Computed values

tetragonal ordered In0.5Al0.5P (I-42d) by PBEsol -> atomic volume 22.7 Å³ per atom
Y2ScInN4 (Pmmm) by PBEsol -> harmonic mean of the directional hole effective masses 0.417 m₀
tetragonal MoMnNi6 (P4/mmm) by r2SCAN -> compression modulus 214 GPa
rhombohedral YCuSnSe3 (R3m) by r2SCAN -> total magnetic moment per atom 0.00 Bohr magnetons per atom
tetragonal SrPdCuSi2 (I-4m2) by r2SCAN -> NN Cu–Si separation 2.46 Å, NN Pd–Si separation 2.46 Å, NN Sr–Si separation 3.25 Å
hexagonal TiCuGa (P-6m2) by r2SCAN -> electron occupation of the 4p subshell per gallium atom 2.7, Ga 4p-band center vs. E_F (occupied states) -3.09 eV
monoclinic Zr2Ta3Ge4 (P21/c) by r2SCAN -> C46 -1.1 GPa
rhombohedral MgTi2Fe8Ga (R3m) by r2SCAN -> ΔE_f -0.08 eV/atom
tetragonal Mg6MnFeO8 (P4/mmm) by r2SCAN+U -> in-plane (ab) hole effective mass 4.5 m₀
IrAg2Co3 (P2/m) by r2SCAN -> total magnetic moment per atom 1.14 Bohr magnetons per atom
hexagonal Nb6Mn6Ge4BSb (P-62m) by r2SCAN -> atomic volume 15.2 Å³ per atom
monoclinic BaAs3 (P21/c) by r2SCAN+rVV10 -> electron DOS effective mass 1.4 m₀, conduction band effective density of states N_c at 300 K 4.3e+19 per cm³, gap to the next-higher conduction band 0.00 eV, hole mass 1.1 m₀, hole density-of-states effective mass 3.2 m₀, 300 K effective density of valence-band states N_V 1.5e+20 per cm³